First-principles data

Q: What does PBEsol give for AgBiO2 [R-3m]?
A: The conventional cell volume (hexagonal axes, Z = 3) is 217.7 Å³.

Task: estimate the PBEsol result for CsZnAs [P63/mmc].
Answer: conventional cell volume 179.5 Å³, number of formula units Z 2 and volume per atom 29.92 Å³

Q: What does r2SCAN give for Rh2Cu4Al9 [P-3m1]?
A: The conventional cell volume is 223.2 Å³, the number of formula units Z is 1 and the volume per atom is 14.88 Å³.

Q: What does PBEsol give for Au3In2 [Fddd] (remark: doubtful: it relaxed to a cell whose proportions differ from the given one's by over 8%)?
A: The conventional cell volume is 815.4 Å³ and the number of formula units Z is 8.

Q: What does SevenNet-l3i5 (machine-learned potential) give for K2PdS2 [Cmc21]?
A: The conventional cell volume (20 atoms) is 512.9 Å³.

Q: What does r2SCAN+rVV10 give for Ag3ReBr7 [Cm]?
A: The conventional cell volume (Z = 2) is 621.9 Å³.

Q: What does r2SCAN give for CsPt5Ga8 [P4/mmm]?
A: The conventional cell volume (14 atoms) is 287.1 Å³.

Task: estimate the PET-OMat-S (machine-learned potential) result for TaWN2 [Pmm2].
Answer: conventional cell volume 42.72 Å³, number of formula units Z 1 and volume per atom 10.68 Å³

Q: What does MACE-MPA-0 (machine-learned potential) give for Fe4Al3Ge [Im-3m]?
A: The conventional cell volume is 185.6 Å³ and the number of atoms in the cell is 16.

Q: What does LAK give for KAlSi [P63/mmc]?
A: The conventional cell volume (6 atoms) is 169.1 Å³.

Q: What does r2SCAN+rVV10 give for Ca2GaAlSi2 [P3m1]?
A: The conventional cell volume (6 atoms) is 130.0 Å³.

Task: estimate the PBE result for Heusler Ni2TiGa [Fm-3m].
Answer: conventional cell volume (16 atoms) 205.0 Å³ and volume per atom 12.81 Å³